When La2NiPt4Si3 in P-4m2 is calculated with r2SCAN meta-GGA, the B0 is 152 GPa.